First-principles data

Compound	Space group	Theory	Remark	Result
tetragonal Zr2Si (dizirconium silicide)	No. 140	DFT (LDA)	-	cell volume 220.9 Å³; number of formula units Z 4
InSe	I4/mcm	DFT-PBE	-	cell volume 464.7 Å³; number of atoms in the cell 16
tetragonal Se2 Sn1 Y2	No. 129	rev-vdW-DF2	-	cell volume (Z = 2) 248.7 Å³
rhombohedral B6 Cr12 Ho1	No. 166	DFT-PBE	-	cell volume (hexagonal axes) 612.8 Å³; number of formula units Z 3; volume per atom 10.75 Å³
triclinic Cd3 In1 Mg5 Se9	No. 1	HSEsol	-	cell volume (36 atoms) 972.4 Å³; volume per atom 27.01 Å³
hexagonal N3 Nb2 Ta1	No. 187	PET-OMat-S (machine-learned potential)	-	cell volume (Z = 1) 66.31 Å³; volume per atom 11.05 Å³
diamond-cubic Ge	Fd-3m	DFT-r2SCAN	-	cell volume (8 atoms) 183.2 Å³; volume per atom 22.90 Å³
SrPt3Ag2	P6/mmm	DFT-r2SCAN	-	cell volume (6 atoms) 117.1 Å³
rhombohedral molybdenum disulphide	-	GFN1-xTB (tight binding)	doubtful: it relaxed to a cell whose proportions differ from the given one's by over 8%	cell volume (hexagonal axes) 160.1 Å³; number of formula units Z 3
monoclinic Ir1 Ni3 Si4 Ti4	No. 6	MACE-MPA-0 (machine-learned potential)	-	cell volume 163.5 Å³; number of formula units Z 1; volume per atom 13.63 Å³
Ti2RhC	R-3m	DFT-r2SCAN	-	cell volume (hexagonal axes) 152.0 Å³; number of atoms in the cell 12; volume per atom 12.67 Å³
orthorhombic Co1 Mo1	No. 51	MS1	-	cell volume 50.29 Å³; number of atoms in the cell 4
K2SmBiSe4	P2/m	r²SCAN+rVV10	-	cell volume (8 atoms) 238.5 Å³; volume per atom 29.81 Å³
hexagonal Au3 Ta1	No. 187	DFT-PBEsol	-	cell volume (Z = 1) 68.60 Å³; volume per atom 17.15 Å³
hexagonal B4 P1 Ta1 V2	No. 187	DFT-r2SCAN	-	cell volume 76.56 Å³; number of formula units Z 1
cubic In1 Ir1 Zn1 Zr1	No. 216	DFT-PBEsol	-	cell volume (Z = 4) 272.4 Å³
monoclinic Hg2 O1 S1	No. 8	r²SCAN+D3(BJ)-ATM	-	cell volume 325.3 Å³; number of formula units Z 4
orthorhombic Au7 Pd5	No. 65	DFT-r2SCAN	-	cell volume (Z = 2) 392.9 Å³
InCrGaF6	C2	r²SCAN+rVV10	-	cell volume (18 atoms) 290.5 Å³
orthorhombic Ir2 Li1 Y2	No. 71	DFT-HSE06	-	cell volume 197.1 Å³; number of atoms in the cell 10
tetragonal Bi3 Cd4 Rb1	No. 123	DFT-PBEsol	-	cell volume 253.9 Å³; number of formula units Z 1; volume per atom 31.74 Å³
rhombohedral Al5 As3 N1 P1	No. 160	optPBE-vdW	-	cell volume (hexagonal axes) 611.7 Å³; number of formula units Z 3; volume per atom 20.39 Å³
trigonal Al1 Co3 Fe2	No. 164	PET-OMat-S (machine-learned potential)	-	cell volume 69.45 Å³; number of atoms in the cell 6
rhombohedral CsLaW2O8 (cesium lanthanum double tungstate)	No. 148	DFT-r2SCAN	-	cell volume (hexagonal axes, Z = 6) 1436 Å³
orthorhombic Ir3 Mg2 Zr1	No. 65	DFT-r2SCAN	-	cell volume 377.3 Å³; number of formula units Z 4; volume per atom 15.72 Å³
Rb2CS3	Fmm2	r²SCAN+rVV10	-	cell volume 813.8 Å³; number of atoms in the cell 24; volume per atom 33.91 Å³
orthorhombic Te6 Th2 Tl1	No. 38	r²SCAN+rVV10	-	cell volume 633.1 Å³; number of formula units Z 2
orthorhombic F8 Nb1 Tl1	No. 38	PET-MAD-S 1.6 (machine-learned potential)	-	cell volume (20 atoms) 271.5 Å³
cubic Be1 Hg3 Te4	No. 215	DFT-r2SCAN	-	cell volume 254.3 Å³; number of formula units Z 1
monoclinic Al1 In5 N6	No. 8	DFT-PBE	-	cell volume (24 atoms) 359.7 Å³
rhombohedral Ga4 Hg1 P4 Se1	No. 160	DFT-r2SCAN	-	cell volume (hexagonal axes, Z = 3) 650.4 Å³
tetragonal Ge2 Pt3 Si1 Ti3	No. 119	DFT-r2SCAN	-	cell volume (18 atoms) 311.3 Å³; volume per atom 17.29 Å³